According to r2SCAN meta-GGA, the intermetallic Hf₂NiAl₈(113) surface (space group P4/mmm) (terminated by 2 Al over HfAl) has a scalar surface stress ½ Tr f (positive if tensile) of 3.0 N/m.

According to r2SCAN meta-GGA, intermetallic Mn₅FeCo₄ (space group P4/mmm) has a mean net atomic charge of Mn from Bader analysis of 0.43 e, a mean net atomic charge of Fe from Bader analysis of -0.22 e and a mean net atomic charge of Co from Bader analysis of -0.49 e.

At the r2SCAN meta-GGA level, intermetallic ErNiSn (space group Pnma) shows a heat of formation of -0.71 eV atom⁻¹.

According to r2SCAN+U, the potassium plutonium bromide KPuBr₆ (space group R3̄) has a centroid of the occupied Br 4p PDOS (E_VBM = 0) of -1.15 eV.

According to r2SCAN meta-GGA, intermetallic Ba₂Zn₄Al₃Sn (space group P4̄m2) has an elastic constant C11 of 90.8 GPa, an elastic constant C12 of 21.7 GPa, an elastic constant C13 of 38.5 GPa, an elastic constant C33 of 85.9 GPa, an elastic constant C44 of 35.4 GPa and an elastic constant C66 of 30.4 GPa.

According to r2SCAN meta-GGA, the zinc phosphide ZnP₄ (space group P2₁/c) has a theoretical minimum direct band gap of 0.46 eV.

At the r2SCAN meta-GGA level, intermetallic AuZn₇ (space group Fm3̄m) shows a CIELAB lightness of 96, an a* coordinate in CIELAB color space of -1, a b* of 4 and a C* of 4.

At the r2SCAN meta-GGA level, the strontium lanthanum silver germanide SrLaAg₂Ge₂ (space group P3̄m1) shows a lowest zone-center optical phonon frequency (negative if imaginary) of 64.05 1/cm.